Compound & Space group & System & Theory & Remark & Result \\
\hline
trigonal Ba$_3$CdTa$_2$O$_9$ & P-3m1 & V$_\text{Ba}$ center, 2d position, fractional coordinates 1/3, 2/3, 0.34 & r2SCAN with HSE06 band edges & further charges may be stable & photoluminescence linewidth at 300 K for recombination of a conduction-band electron with the defect in charge state -1 0.72 eV \\
monoclinic Ag$_2$Ga$_2$SeS$_3$ & C2 & F$_\text{S}$ center, 4c position, (x, y, z) = (0.25, 0.23, 0.29) & r2SCAN with HSE06 band edges & - & free-to-bound emission linewidth at 300 K (hole capture in charge state -1) 0.34 eV \\